DFT results

| crystal | symmetry | theory | result |
|---|---|---|---|
| Na2Yb2B2TeO10 | #14 | r2SCAN shifted to the HSE06 gap | n_∞ 1.69; electronic part of the relative permittivity (ε_el) 2.85; refractive index at a wavelength of 589 nm 1.70; long-wavelength refractive-index anisotropy 0.026; Δn(589 nm) 0.028; Abbe coefficient 69 |
| Y2Te3 | C2/c | r2SCAN shifted to the HSE06 gap + spin-orbit coupling | n_∞ 2.92; electronic part of the relative permittivity (ε_el) 8.54; refractive index at a wavelength of 589 nm 3.99; long-wavelength refractive-index anisotropy 0.048; Δn(589 nm) 0.185; direct absorption onset at α = 1 μm⁻¹ 1.77 eV |
| CdV2O6 | #60 | r2SCAN shifted to the HSE06 gap | n_∞ 2.44; electronic part of the relative permittivity (ε_el) 5.96; refractive index at a wavelength of 589 nm 2.58; long-wavelength refractive-index anisotropy 0.192; Δn(589 nm) 0.232; Abbe coefficient 14 |
| C16H16CuN2S4 | #14 | r2SCAN+rVV10 shifted to the HSE06 gap | n_∞ 1.90; electronic part of the relative permittivity (ε_el) 3.61; refractive index at a wavelength of 589 nm 1.98; long-wavelength refractive-index anisotropy 0.312; Δn(589 nm) 0.395; direct absorption onset at α = 1 μm⁻¹ 3.19 eV |